DFT results

With r²SCAN, we obtain for monoclinic Pd2Ni3Ti4 (space group C2/m, no. 12) a volume of the unit cell (Z = 2) of 249.7 Å³.
With EAM (force field), we obtain for Ti2NiAl5 (space group P2) a unit cell volume of 130.4 Å³, a number of atoms in the cell of 8 and a volume per atom of 16.30 Å³.
Calculations on hexagonal Ti4SbN2S (space group P-6m2, no. 187) with PBEsol yield a unit cell volume of 103.5 Å³ and a number of atoms in the cell of 8.
Calculations on orthorhombic Au5Ni (space group Cmmm, no. 65) with AM05 yield a conventional cell volume (12 atoms) of 193.7 Å³.